Calculated properties

SevenNet-l3i5 (machine-learned potential) predicts that trigonal ZrTi₃O₈ in P3m1 has a unit cell volume of 316.8 Å³ and a number of atoms in the cell of 12.
r2SCAN gives Ba2CdB2O6 in C2/m a unit cell volume (Z = 2) of 300.2 Å³ and a volume per atom of 13.65 Å³.